Calculated properties

Within optB88-vdW, pyrite-type platinum diantimonide is found to have a unit cell volume of 283.6 Å³ and a number of formula units Z of 4.
NbNi8 (I4/mmm) was studied in DFT-r2SCAN, where its unit cell volume (Z = 2) equals 201.1 Å³.
rhombohedral ZnHfF6 (No. 148) was studied in r2SCAN+rVV10, where its unit cell volume (hexagonal axes, Z = 3) equals 319.2 Å³.
Within DFT-r2SCAN, orthorhombic Mn2IrPtAl (No. 65) is found to have a unit cell volume (Z = 4) of 290.0 Å³ and a volume per atom of 14.50 Å³.
tetragonal Co2HfV2 (No. 139) was studied in MACE-MPA-0 (machine-learned potential), where its unit cell volume (10 atoms) equals 143.6 Å³.
Within r2SCAN+rVV10, La2NiSn3 (Pmm2) is found to have a unit cell volume of 160.4 Å³ and a number of atoms in the cell of 6.
Within r2SCAN+U, triclinic ZnPdV2O6 (No. 1) is found to have a unit cell volume (Z = 3) of 322.5 Å³.
Within r2SCAN+rVV10, calcite-type InBO3 (R-3c) is found to have a unit cell volume (hexagonal axes) of 312.3 Å³ and a number of formula units Z of 6.
orthorhombic YScInN3 (No. 38) was studied in DFT-PBE, where its unit cell volume (24 atoms) equals 368.0 Å³.
Within optB88-vdW, cubic cadmium(II) oxide (CdO) (No. 225) is found to have a unit cell volume (Z = 4) of 107.8 Å³.
cubic perovskite strontium hafnium sulfide was studied in DFT-PBEsol, where its unit cell volume (5 atoms) equals 119.4 Å³ and its volume per atom equals 23.87 Å³.
tetragonal ordered CaTe0.5Se0.5 (No. 123) was studied in PET-MAD-S 1.6 (machine-learned potential), where its unit cell volume (4 atoms) equals 117.8 Å³ and its volume per atom equals 29.45 Å³.
Within PET-OMat-S (machine-learned potential), trigonal PdPtTe2 (No. 164) is found to have a unit cell volume of 88.74 Å³, a number of formula units Z of 1 and a volume per atom of 22.19 Å³.
rhombohedral SrCa2Ni9 (No. 166) was studied in DFT-PBEsol, where its unit cell volume (hexagonal axes) equals 511.6 Å³ and its number of atoms in the cell equals 36.
rhombohedral ordered In0.5Ga0.5As0.5Sb0.5 (No. 160) was studied in PW91, where its unit cell volume (hexagonal axes, 12 atoms) equals 362.4 Å³.
Within DFT-r2SCAN, tetragonal Pt2NiAl (No. 123) is found to have a unit cell volume (4 atoms) of 54.16 Å³.
Within DFT-r2SCAN, triclinic BaSnMoO6 (No. 2) is found to have a unit cell volume of 1069 Å³ and a number of formula units Z of 8.
rhombohedral NaMn3O7 (No. 148) was studied in DFT-r2SCAN, where its unit cell volume (hexagonal axes, 66 atoms) equals 783.4 Å³.
Within DFT (LDA), luzonite-type In3GaAs4 (P-43m) is found to have a unit cell volume of 209.9 Å³ and a number of formula units Z of 1.
Within DFT-r2SCAN, hexagonal BaBeSi (No. 194) is found to have a unit cell volume (Z = 2) of 146.4 Å³.
tetragonal Sr4CuAuSb2 (No. 123) was studied in optB88-vdW, where its unit cell volume equals 243.3 Å³ and its number of atoms in the cell equals 8.
Within r2SCAN+rVV10, Rb2PbSb4Te8 (P2/m) is found to have a unit cell volume of 537.9 Å³ and a number of formula units Z of 1.
Within DFT-PBEsol, CdGa2Se4 (P-42m) is found to have a unit cell volume (7 atoms) of 177.3 Å³.
cubic Mg2Hg2OF6 (No. 227) was studied in DFT-r2SCAN, where its unit cell volume (88 atoms) equals 1096 Å³ and its volume per atom equals 12.45 Å³.
Within r2SCAN0, orthorhombic Cs2Sb (No. 62) is found to have a unit cell volume (Z = 8) of 1175 Å³.
Within DFT-r2SCAN, V5Si3 (I4/mcm) is found to have a unit cell volume (Z = 4) of 410.6 Å³.
Within r2SCAN+U+rVV10, orthorhombic PbCu2O3 (No. 59) is found to have a unit cell volume (12 atoms) of 169.4 Å³ and a volume per atom of 14.12 Å³.
Within DFT-PBE, hexagonal FeCoSn (No. 194) is found to have a unit cell volume of 86.46 Å³ and a number of formula units Z of 2.
orthorhombic Zr5Rh2Al4 (No. 55) was studied in DFT-r2SCAN, where its unit cell volume equals 413.4 Å³ and its number of atoms in the cell equals 22.
triclinic NbGe5 (No. 1) was studied in DFT-r2SCAN, where its unit cell volume (12 atoms) equals 236.4 Å³ and its volume per atom equals 19.70 Å³.
Within DFT-r2SCAN, ThCr2Si2-type KNi2Se2 is found to have a unit cell volume of 201.7 Å³, a number of atoms in the cell of 10 and a volume per atom of 20.17 Å³.
monoclinic Hf6C3O2 (No. 12) was studied in HSE12s, where its unit cell volume equals 289.2 Å³ and its number of atoms in the cell equals 22.